r2SCAN gives Ca₂CuSnGeAs (space group P2₁/m) a density ρ of 4.57 g/cm3, an energy above the lowest-energy combination of other phases of 122 meV atom⁻¹, a cohesive energy per atom of 3.64 eV/atom and a DOS(EF) of 0.11 per eV per atom.
HSE06 with spin–orbit coupling gives a ZnS₀.₆₈₇₅Te₀.₃₁₂₅/GaAs heterostructure (substrate: GaAs(110)) a valence band step from GaAs to ZnS₀.₆₈₇₅Te₀.₃₁₂₅ of -0.566 eV, a calculated Eg(ZnS₀.₆₈₇₅Te₀.₃₁₂₅) of 1.954 eV and a calculated Eg(GaAs) of 1.304 eV.
r2SCAN gives a neutral vacancy on the Zn sublattice (V_Zn) (site 1 of 2) in Zn₂SnAs₃ (space group Cc) (36-atom cell) a mean outward displacement of first-shell atoms from the defect site of -0.593 Å and a maximum change in position of a host atom of 2.195 Å.
r2SCAN+U gives Ni₃OF₅ (space group P2/m) a ΔEf of -1.99 eV/atom.
r2SCAN+U gives SnVSbO₆ (space group P4₂nm) a NN Sb–O separation of 1.99 Å, a NN V–O separation of 2.00 Å and a NN Sn–O separation of 2.05 Å.
r2SCAN+rVV10 gives the (110) face of PbSn₄Te₅ (space group I4/mmm) a valence band maximum below the vacuum level of 4.39 eV.
r2SCAN predicts that YPt₄Ag (space group F4̄3m) has a plasma energy ħω_p of 4.96 eV, a √⟨v_F²⟩ of 4.42 ×10⁵ m/s and an interconnect figure of merit ρλ of 10.9 ×10⁻¹⁶ Ω m².
optB88-vdW gives AuCoS₂ (space group R3̄m) a ΔEf of -0.51 eV/atom.